DFT results

Formula  Symmetry  Case  Method  Result
Co3Pt  I4/mmm  -  PBEsol+DMFT  electronic specific heat coefficient Cel/T 51.40 mJ/(mol K²)
Sc4Ge2O  I4/mmm  -  r2SCAN  vibrational contribution to the entropy at 50 K 15.4 J/(mol K); vibrational contribution to the entropy at 100 K 63.0 J/(mol K); vibrational contribution to the entropy at 200 K 148.4 J/(mol K); vibrational contribution to the entropy at 298 K 207.9 J/(mol K); vibrational contribution to the entropy at 600 K 323.4 J/(mol K); vibrational contribution to the entropy at 1000 K 410.9 J/(mol K)
Cu2HgGeSe2S2  C2  -  r2SCAN  Cv(50 K) 72.0 J/(mol K); Cv(100 K) 128.0 J/(mol K); Cv(200 K) 173.6 J/(mol K); Cv(298 K) 186.4 J/(mol K); Cv(600 K) 196.0 J/(mol K); Cv(1000 K) 198.4 J/(mol K)
Pd5Cu4Ga  P4/mmm  -  r2SCAN  E_hull 43 meV atom⁻¹; cohesive energy of the solid 4.16 eV per atom; DOS at EF 0.25 per eV per atom; bare electronic specific heat coefficient γ 5.8 mJ/(mol K²); mass per unit volume 10.6 g cm⁻³
Ta4AlB  P4/mcc  -  r2SCAN  E_hull 12 meV atom⁻¹; cohesive energy of the solid 7.38 eV per atom; DOS at EF 0.45 per eV per atom; bare electronic specific heat coefficient γ 6.36 mJ/(mol K²); mass per unit volume 13.76 g cm⁻³; DFT+SOC formation energy -0.456 eV per atom
Ti2IrPt  P4/mmm  -  r2SCAN  E_hull 26 meV atom⁻¹; cohesive energy of the solid 6.50 eV per atom; DOS at EF 0.75 per eV per atom; bare electronic specific heat coefficient γ 7.08 mJ/(mol K²); mass per unit volume 13.23 g cm⁻³; DFT+SOC formation energy -0.946 eV per atom
SrRh2Ga2  I4/mmm  (100) surface, 4.3 Å thick layer  PBEsol+DMFT  electronic specific heat coefficient Cel/T 5.660 mJ/(mol K²)
ScFeCo2C  P4/mmm  -  PBEsol+DMFT  electronic specific heat coefficient Cel/T 20.435 mJ/(mol K²)